crystal & symmetry & case & method & remark & result \\
\hline
Fr$_{5}$AmO$_{6}$ & No. 12 & - & r²SCAN & - & net magnetic moment μ 0.17 Bohr magnetons per atom \\
MgIrAs & P-62m & - & r²SCAN & - & electric field gradient V$_{zz}$ at Mg 0.51 ×10²¹ V/m²; Mg quadrupolar asymmetry parameter η$_{Q}$ 0.42; absolute value of the nuclear quadrupole coupling constant of magnesium 2.45 MHz; highest nuclear quadrupole resonance frequency of magnesium 0.711 MHz \\
Y$_{3}$Ir$_{2}$Cu$_{2}$Si$_{4}$ & No. 71 & - & r²SCAN & - & plasma energy ħω_p 3.90 eV; root-mean-square Fermi velocity 4.61 ×10⁵ m/s; ρλ 15.8 ×10⁻¹⁶ Ω m²; smallest principal plasma frequency 3.79 eV; ω$_{p}$,max 4.05 eV; product of bulk resistivity and mean free path (ρ$_{0λ}$) along the optimal axis 15.1 ×10⁻¹⁶ Ω m² \\
CaLaCuSn & No. 216 & - & r²SCAN & - & Sn 5s orbital occupancy per atom 1.5; occupied Sn 5s band center relative to the Fermi level -7.46 eV; Sn 5p orbital occupancy per atom 3.4; occupied Sn 5p band center relative to the Fermi level -2.02 eV \\
BaLa$_{2}$S$_{4}$ & No. 122 & - & r²SCAN+rVV10 & without LO-TO splitting & highest-frequency Γ mode without LO–TO splitting 282 1/cm \\
Eu$_{2}$Sn$_{2}$O$_{7}$ (europium stannate) & No. 227 & - & r²SCAN shifted to the HSE06 gap & - & energy at which direct absorption first reaches 10 per micrometre 3.32 eV; direct absorption coefficient at 589 nm 0.00 per μm; theoretical maximum power conversion efficiency of a 0.5 μm thick solar cell from direct absorption 2.8 % \\
Al$_{2}$GeSe & No. 122 & - & r²SCAN shifted to the HSE06 gap & - & ordinary index n$_{o}$ at 589 nm (E ⊥ c) 3.42; refractive index along the c axis at 589 nm 3.52 \\
YScAl$_{2}$ & No. 123 & - & r²SCAN & - & unscreened intraband plasma energy 3.69 eV; lowest plasmon frequency 14.04 eV; localised surface plasmon Q factor (−ε$_{1}$/ε$_{2}$) for 633 nm light 0.07; fraction of incident sunlight absorbed by an opaque specimen 42 %; visible light transmission (VLT) through a 10 nm film 17 %; width of the hyperbolic frequency range 0.00 eV \\
NaAgTcF$_{6}$ & No. 163 & - & r²SCAN & - & E above hull 13 meV atom⁻¹; cohesive energy of the solid 4.07 eV atom⁻¹; mass density 4.26 g/cc \\
PtAu$_{2}$Sn$_{4}$ & No. 12 & - & r²SCAN & - & DOS at the Fermi level 0.40 per eV per atom \\
Rb2LiAlP2 & Ibam & - & r²SCAN+rVV10 & - & mean Bader effective charge Q$_{B}$ of Rb 0.73 e; mean Bader effective charge Q$_{B}$ of Li 0.87 e; mean Bader effective charge Q$_{B}$ of Al 2.11 e; mean Bader effective charge Q$_{B}$ of P -2.22 e \\
RuC$_{4}$O$_{4}$ (ruthenium tetracarbonyl) & No. 72 & recoil-free γ-ray resonance absorption by ruthenium-99 & r²SCAN+rVV10 & - & isomer shift at Ru nuclei with respect to a metallic Ru absorber -0.13 mm/s; eQV_zz(Ru) 0.44 mm/s; electric field gradient V$_{zz}$ at Ru 5.62 ×10²¹ V/m²; Ru quadrupolar asymmetry parameter η$_{Q}$ 0.10 \\
BaNpS3 & Pnma & - & r²SCAN+rVV10 & - & E$_{VBM}$ − E$_{VBM}$(opposite spin) 0.84 eV; absolute difference between majority- and minority-spin CBM energies 0.96 eV \\
Mn2FeO4 & I41/amd & - & r²SCAN+U & - & shear modulus of elasticity 54.6 GPa; Young's modulus of elasticity 146 GPa; lateral contraction ratio ν 0.34; mass density 4.93 g/cc; bulk modulus (K) 146 GPa; Ranganathan–Ostoja-Starzewski anisotropy index 1.5 \\
Ta3Ir4Ti & P4/mmm & - & MACE-MPA-0 (machine-learned potential) & - & lowest zone-center optical phonon frequency (negative if imaginary) 45.69 1/cm \\
Ce$_{2}$AmO$_{6}$ & No. 164 & - & r²SCAN & - & magnetization 0.49 T; spin polarization at the Fermi level 100 % \\
Co$_{2}$MnPaO$_{6}$ & No. 1 & - & r²SCAN+U & - & effective mass of electrons 5.00 mₑ \\
(001) ScHf$_{3}$S$_{6}$ surface & No. 12 & outermost layer Hf, subsurface 3 S & r²SCAN & - & work function 2.85 eV \\
SrCu$_{2}$O$_{4}$ & No. 88 & Cu-site Fe (Fe$_\text{Cu}$) & r²SCAN with HSE06 band edges & further charges may be stable & unpaired-spin count for q = +1 4 \\
BaAgAsO$_{4}$ & No. 112 & on the lattice of BaAgPO4 & HSE & - & strong-absorption onset (α = 10 μm⁻¹) 6.206 eV; reflectivity R(λ = 589 nm) 6.763 %; refractive index at 589 nm 1.703; extinction coefficient at 589 nm 0.000; refractive index at 193 nm 1.986; extinction coefficient at 193 nm 0.186 \\
BaTa$_{3}$O$_{8}$ & No. 11 & - & BEEF-vdW & doubtful: a missing or small moment may come from starting with too little spin, or none & calculated VBM–CBM gap 0.00 eV \\
Sr$_{2}$Cu$_{3}$In & No. 69 & - & r²SCAN & - & ε$_{1}$ at 633 nm -10; absorptive part ε$_{2}$ of the complex permittivity for 633 nm light 7.7 \\
Al(NH$_{3}$)$_{2}$Br$_{3}$ & No. 12 & - & r²SCAN+rVV10 & - & electron effective mass for density of states calculations 0.40 mₑ; conduction-band effective DOS at 300 K 6.2e+18 cm^-3; energy separation between the two lowest conduction bands 1.10 eV; hole eff. mass 2.5 mₑ; effective hole mass for density of states calculations 5.2 mₑ; N$_{v}$ at 300 K 3e+20 cm^-3 \\
CsKLi2O2 & Cm & - & DD-r²SCANH & - & calculated min. direct gap 4.866 eV \\